Calculated properties

Calculations on Cd<sub>3</sub>SbI<sub>3</sub> (space group Pm) with HSE06 yield a theoretical E<sub>gap</sub> of 1.5 eV. Calculations on Fe<sub>5</sub>Zn<sub>2</sub>B<sub>2</sub> (space group Cmce) with r2SCAN yield a theoretical E<sub>gap</sub> of 0.0 eV. Calculations on ordered Si<sub>0.25</sub>Ge<sub>0.75</sub>O<sub>2</sub> (space group P-4) (-2.4% biaxial strain in the (001) plane) with r2SCAN+D3(BJ) yield a theoretical E<sub>gap</sub> of 5.0 eV. With AM05, we obtain for La<sub>2</sub>PtSe (space group R-3m) a theoretical E<sub>gap</sub> of 0.0 eV. Calculations on C<sub>20</sub>H<sub>30</sub>N<sub>2</sub>O<sub>6</sub>P<sub>2</sub> (space group P-1) with HSE06 yield a theoretical E<sub>gap</sub> of 4.4 eV. Calculations on SrIn2UBr8 (space group P-1) with HSE06 yield a theoretical E<sub>gap</sub> of 2.2 eV. Calculations on BaPt<sub>2</sub>GeBi (space group P2<sub>1</sub>/m) with r2SCAN yield a theoretical E<sub>gap</sub> of 0.0 eV. With HSE06, we obtain for La<sub>2</sub>GeWO<sub>8</sub> (space group I-4) a theoretical E<sub>gap</sub> of 4.6 eV.